DFT results

BaSrCuGe3 in Fmmm, #69 by r2SCAN → interband imaginary permittivity ε″ at 0.5 eV 14, interband imaginary permittivity ε″ at 0.75 eV 18, interband imaginary permittivity ε″ at 1 eV 17, interband imaginary permittivity ε″ at 1.25 eV 15, interband imaginary permittivity ε″ at 1.5 eV 14, interband imaginary permittivity ε″ at 2 eV 17
CuZn11Mo12O48 in P1, #1 by r2SCAN → electron DOS effective mass 11 mₑ, effective density of states at the conduction band edge at 300 K 8.7e+20 cm⁻³, energy separation to the next conduction band of the same spin 1.72 eV, energy of the opposite-spin conduction band minimum above the CBM 1.72 eV, mdh* 10 mₑ, effective valence band density of states (300 K) 8e+20 cm⁻³
tetragonal MgF2(100)/cubic KCl(110) interface, fit 3 by r2SCAN+rVV10 → separation work 0.575 J/m^2, d_min (film–substrate) 2.52 angstrom, potential step due to the interface dipole 1.32 eV
YAl7N8 in Cm, #8, free carriers (electrons) by HSE06 + SOC → S (900 K, doping 1e+18 cm⁻³) -481 μV K⁻¹, S (900 K, doping 1e+19 cm⁻³) -286 μV K⁻¹, S (900 K, doping 1e+20 cm⁻³) -116 μV K⁻¹
NaFe4Mo5O20 in P-1, #2 by r2SCAN+U → E above hull 9 meV per atom, calculated density 4.04 g/cc
CaScTe2 in R-3m, #166 by r2SCAN+rVV10 → resistivity–mean free path product along the worst axis 30.6 ×10⁻¹⁶ Ω m²
C10H20N4O3 in P-1 by r2SCAN+rVV10 → electron effective mass 1.30 mₑ
Pd5B2 in C2/c, #15, (111) surface plane by RPBE → workfunction 4.32 eV
L12 VPd3 by r2SCAN → lightness (L*) 82, a* value -2, b* (CIELAB color) 3, chroma (C*ab) 3
SrPtZnGa in R3m, #160 by r2SCAN → real part of the relative permittivity at 633 nm -11, imaginary permittivity ε″ at 633 nm 8.5
TbCuSb2 in P4/nmm, #129 by r2SCAN → resistivity temperature coefficient α at 300 K 0.35 % per K, specific electrical resistance at 77 K 4.0 μΩ·cm, lowest 8 nm nanowire resistivity among the three axes at 300 K 35 μΩ·cm, current-weighted average electron MFP ⟨ℓ⟩ at 300 K 9.7 nm, τ_Drude (300 K) 9.2 fs, electronic thermal conductivity from the Wiedemann–Franz law at 300 K 36 W m-1 K-1
AgSnBr3 in P21/m by r2SCAN+rVV10 → calculated minimum vertical band gap in the presence of SOC 2.64 eV
ordered Mg0.5Zn0.5S in Pna21, #33, start: r²SCAN by G0W0@r2SCAN → lowest direct r2SCAN+G0W0 bandgap 4.65 eV, G₀W₀/r²SCAN gap difference Eg(direct) − Eg(fundamental) 0.00 eV
DyAgSe2 in I41md, #109 by r2SCAN shifted to the HSE06 gap (remark: 4f levels left out) → calculated absorption threshold measured from the band-gap energy 1.17 eV, energy at which direct absorption first reaches 10 per micrometre 3.13 eV, linear absorption coefficient (direct transitions, 589 nm) 0.00 per μm, ideal PCE at 0.5 μm absorber thickness (direct transitions only) 4.9 %
La6FeTl2 in C2/m, #12 by r2SCAN+rVV10, with independent particles → 193 nm k value of the film 1.91, n (film, λ = 193 nm) 0.70, absorber thickness for OD = 3 at λ = 193 nm 61 nm
La2CuZnAs2O2 in P-4m2, at 300 K by r2SCAN → phonon frequency below which 50% of the heat is carried for a grain size of 100 nm 79 cm^-1, phonon frequency below which 90% of the heat is carried for a grain size of 100 nm 374 cm^-1
D019 Mn3Ge by PET-OMat-S (machine-learned potential) (remark: without LO-TO splitting) → highest Γ-point phonon frequency 296 cm^-1
LaHg2 in P6/mmm, #191 by r2SCAN → formation energy -0.58 eV/atom
Y3Ag2Sn4 in C2/m, #12 by r2SCAN → calculated electronic band gap Eg with SOC included 0.00 eV
BeS (beryllium sulphide) in R3m, #160, T/K = 300 by r2SCAN → 3rd-order/2nd-order force ratio in percent for thermal displacements with classical statistics 15, 4ph percentage of the scattering rate of heat-carrying modes 5, coherence contribution to lattice thermal conductivity in percent 2
Ba4Y2Cu6NiO15 in Cm, #8 by HSE06 → largest absolute integrated magnetization in any Ni atomic sphere 1.64 μB, largest absolute integrated magnetization in any Cu atomic sphere 0.69 μB
VMo in Fd-3m, #227 by HSE12s → calculated VBM–CBM gap 0.00 eV
Rb2NaBi in P63/mmc by PET-MAD-S 1.6 (machine-learned potential) (remark: without LO-TO splitting) → highest Γ-point phonon frequency 134 cm^-1
Dy6CoTe2 in P-62m, #189 by r2SCAN+rVV10 → calculated density 9.23 g/cc
Y5RuAu4 in P4/mmm, #123 by r2SCAN → mean Y Bader volume 15.3 Å3, mean Ru Bader volume 27.3 Å3, mean Au Bader volume 29.8 Å3
Sc4GeS3 in I4/mmm, #139 by r2SCAN → calculated density 3.90 g/cc, formation energy ΔEcp relative to the most competing phases -6 meV per atom, Fermi-level density of states 0.37 per eV per atom
anatase (titania) by r2SCAN → S11 + S12 at 0 K 3.42 1/TPa, s13(0 K) -2.46 1/TPa, s33(0 K) 8.36 1/TPa
C14H8Mn2N2O10 in P21/c, #14 by r2SCAN+rVV10 → E above hull 167 meV per atom, E_coh 5.47 eV/atom, calculated density 2.12 g/cc
FeZn in Pmma by r2SCAN → resistivity–mean free path product along the worst axis 20.5 ×10⁻¹⁶ Ω m²
ordered In0.5Ga1.5NAs in P-4m2, #115 by r2SCAN → calculated density 5.979 g/cc, mean NN distance 2.202 angstrom, a-axis length 3.696 angstrom, cell length c 10.20 angstrom, average bond length from N to its 4 closest atoms 2.068 angstrom
NaTl2CrBr6 in P21/c, #14 by r2SCAN+U+rVV10 → modulus of the Cr atomic spin moment with SO coupling 2.90 μB, total spin mag. moment incl. SO coupling 3.00 μB per formula unit
K2Li4BiSb in Pmm2, #25 by PBEsol → lowest q = 0 optical phonon frequency ν_opt (minus sign if imaginary) 63.75 cm^-1